Calculated properties

r²SCAN+rVV10 run on C32H20Co2N2O8 in C2/m finished: layer thickness between outermost atomic planes = 9.80 Å, repeat distance per layer in the bulk = 10.14 Å, closest atomic contact between neighboring layers = 2.09 Å